When anti-K2NiF4-type Ca4As2O is calculated with the RPA on formation and cohesion (on r2SCAN's orbitals) (remark: from grey As), the random-phase-approximation (RPA) formation energy is -1.89 eV/atom.